Simulation summary

Q: What does PET-MAD-S 1.6 (machine-learned potential) give for tetragonal Mg$_2$NaCsAs$_2$ (P4mm)?
A: The unit cell volume is 173.0 Å³ and the number of atoms in the cell is 6.

Q: What does PBE give for monoclinic cesium hydrogen sulfate?
A: The unit cell volume is 491.9 Å³ and the number of formula units Z is 4.

Task: estimate the r²SCAN result for triclinic AlGaCo$_2$Mn$_4$ (P1).
Answer: unit cell volume 211.5 Å³ and number of formula units Z 2

Q: What does PBE give for InAs (Cmc21)?
A: The unit cell volume is 235.2 Å³ and the number of formula units Z is 4.

Q: What does PBE give for MgZn2O3 (Ama2)?
A: The unit cell volume is 360.9 Å³, the number of formula units Z is 4 and the volume per atom is 15.04 Å³.

Task: estimate the r2SCAN+U result for orthorhombic NiLi$_2$GeO$_4$ (Pmn2$_1$).
Answer: unit cell volume 170.2 Å³ and number of formula units Z 2

Task: estimate the r²SCAN result for monoclinic LuNa$_3$F$_6$ (P2$_1$/c).
Answer: unit cell volume 484.8 Å³, number of atoms in the cell 40 and volume per atom 12.12 Å³

Q: What does HSE06 give for monoclinic Mo$_2$TaC$_2$ (C2/m)?
A: The unit cell volume is 117.6 Å³, the number of atoms in the cell is 10 and the volume per atom is 11.76 Å³.

Q: What does r2SCAN+rVV10 give for hexagonal Al$_6$Zn$_2$Cu (P-62m)?
A: The unit cell volume (9 atoms) is 134.8 Å³.

Task: estimate the HISS result for tetragonal InZnTiNb (P4mm).
Answer: unit cell volume 68.88 Å³ and number of atoms in the cell 4

Q: What does PBE give for B2 RhAl (Pm-3m)?
A: The unit cell volume (2 atoms) is 27.05 Å³.

Q: What does SCAN+rVV10 give for cubic PbAuSb (F-43m)?
A: The unit cell volume is 317.1 Å³ and the number of atoms in the cell is 12.

Q: What does r2SCAN+rVV10 give for orthorhombic TiGdO$_3$ (Pnma)?
A: The unit cell volume (Z = 4) is 232.8 Å³ and the volume per atom is 11.64 Å³.

Task: estimate the r²SCAN result for CuAu-ordered CuInS2 (P-4m2).
Answer: unit cell volume 84.87 Å³ and number of formula units Z 1

Task: estimate the SCAN+rVV10 result for rhombohedral aluminum carbide (R-3m).
Answer: unit cell volume (hexagonal axes, 21 atoms) 238.5 Å³ and volume per atom 11.36 Å³

Q: What does PET-OMat-S (machine-learned potential) give for orthorhombic cadmium antimonide (Pbca)?
A: The unit cell volume (Z = 8) is 483.5 Å³.

Task: estimate the r²SCAN result for hexagonal Sn$_2$Pt$_3$Pd$_3$Si (P-62m).
Answer: unit cell volume (Z = 1) 146.8 Å³

Q: What does HSE06 give for monoclinic InRbSe (P2$_1$/m)?
A: The unit cell volume is 203.5 Å³, the number of formula units Z is 2 and the volume per atom is 33.91 Å³.

Task: estimate the SevenNet-0 (machine-learned potential) result for orthorhombic GaAlSrTe$_4$ (I222).
Answer: unit cell volume (14 atoms) 475.3 Å³

Task: estimate the r2SCAN+rVV10 result for CdZn2Sn3N6 (I-4).
Answer: unit cell volume (48 atoms) 673.9 Å³ and volume per atom 14.04 Å³

Task: estimate the r²SCAN result for monoclinic RuAcO$_4$Cl (C2/m).
Answer: unit cell volume (28 atoms) 576.8 Å³

Task: estimate the PET-OMAD-S (machine-learned potential) result for monoclinic Ta$_2$SiGe$_3$ (C2).
Answer: unit cell volume 185.3 Å³, number of formula units Z 2 and volume per atom 15.44 Å³

Q: What does vdW-DF2 give for full-Heusler Ni2HfSn (Fm-3m)?
A: The unit cell volume is 266.4 Å³ and the number of atoms in the cell is 16.

Q: What does PBEsol give for YSbO4 (I41/amd)?
A: The unit cell volume (Z = 4) is 348.9 Å³.